{"compound": "monoclinic WErO4Cl", "space_group": "C2/m, no. 12", "method": "DFT (r2SCAN)", "average Bader volume of Er [Å^3]": 12.7, "average Bader volume of W [Å^3]": 11.4, "average Bader volume of O [Å^3]": 15.8, "average Bader volume of Cl [Å^3]": 30.3}